| crystal | symmetry | theory | hole mass (at 3° from a) [m_e] |
|---|---|---|---|
| V₆CuO₁₅ | P1, No. 1 | r²SCAN+U | 18 |